Computed values

r2SCAN+rVV10 predicts that Mg₃Se₂S in Cc has an electron effective mass in a direction tilted 27 degrees from the c axis of 0.24 m_0, a me* along b of 0.24 m_0 and an electron mass in a direction 27° away from the perpendicular to the b–c plane of 0.24 m_0.
r2SCAN+rVV10 predicts that Rb₂AgU₂S₆ in C2/m has a me* along b of 3.3 m_0 and an electron effective mass along a of 5.4 m_0.
r2SCAN+rVV10 predicts that SrCa₄Te₅ in I4/mmm has an effective mass of conduction electrons within the a–b plane of 0.35 m_0 and an electron effective mass along c of 0.41 m_0.
r2SCAN+rVV10 predicts that In₂GaAs₃ in I4̄m2 has an effective mass of conduction electrons within the a–b plane of 0.026 m_0 and an electron effective mass along c of 0.035 m_0.
r²SCAN predicts that MgHgS₂ in Pmc2₁ has an electron effective mass along a of 0.20 m_0, an electron effective mass along c of 0.21 m_0 and a me* along b of 0.23 m_0.
r2SCAN+rVV10 gives Rb2NbOCl5 in I4mm an effective mass of conduction electrons within the a–b plane of 1.2 m_0.
r²SCAN predicts that Na₂AgAs in Cmcm has an electron effective mass along c of 0.14 m_0, an electron effective mass along a of 0.61 m_0 and a me* along b of 1.0 m_0.
r2SCAN+U gives Rb2LiVCl6 in C2/m a me* along b of 9.3 m_0 and an electron effective mass at 2° from the a axis of 18 m_0.
r2SCAN+U predicts that MnHf(SO4)3 in R3c has an effective mass of conduction electrons within the a–b plane of 3.9 m_0 and an electron effective mass along c of 3.0 m_0.
r2SCAN+U gives LiCdWF₈ in I4̄ an effective mass of conduction electrons within the a–b plane of 4.9 m_0.
r2SCAN+rVV10 predicts that C12H13N3S in P-1 has an electron effective mass in a direction tilted 6 degrees from the c axis of 3.8 m_0, a conduction-band effective mass 13° off the ac-plane normal of 6.8 m_0 and an electron effective mass at 13° from the a axis of 18 m_0.
r2SCAN+rVV10 gives C₉H₅Cl₂NO in P2/c a me* along b of 4.0 m_0, an electron effective mass in a direction tilted 18 degrees from the c axis of 7.4 m_0 and an electron mass in a direction 18° away from the perpendicular to the b–c plane of 16 m_0.
r2SCAN+U+rVV10 predicts that CsCo₂PdCl₈ in R3̄ has an effective mass of conduction electrons within the a–b plane of 8.2 m_0 and an electron effective mass along c of 17 m_0.
r²SCAN gives Pb2YTaO6 in C2/m an effective electron mass along a* of 0.24 m_0, a me* along b of 0.41 m_0 and an electron effective mass along c of 0.55 m_0.
r2SCAN+rVV10 gives C24H16Cl4I2N4O4Ru2 in P-1 an electron effective mass at 14° from the a axis of 3.9 m_0, a conduction-band effective mass 25° off the ac-plane normal of 4.6 m_0 and an effective electron mass at 12° to the [11̄1̄] direction of 28 m_0.
r²SCAN predicts that Li₄SrBi₂ in R3̄m has an effective mass of conduction electrons within the a–b plane of 0.48 m_0 and an electron effective mass along c of 0.25 m_0.